Task: estimate the r²SCAN+rVV10 result for Al<sub>2</sub>NiZr<sub>5</sub> in I4/mcm.
Answer: volume of the unit cell 631.4 Å³, number of formula units Z 4 and volume per atom 19.73 Å³

Task: estimate the r²SCAN-L result for AlAs<sub>3</sub>GaIn in I4mm.
Answer: volume of the unit cell 261.3 Å³ and number of atoms in the cell 12

Task: estimate the DFT (r2SCAN) result for MoN<sub>3</sub>W<sub>2</sub> in R32.
Answer: volume of the unit cell (hexagonal axes, Z = 3) 182.6 Å³

Task: estimate the DFT-PBEsol result for As<sub>2</sub>BiCa<sub>4</sub>Cu<sub>4</sub>Sb in Imm2.
Answer: volume of the unit cell 512.3 Å³ and number of formula units Z 2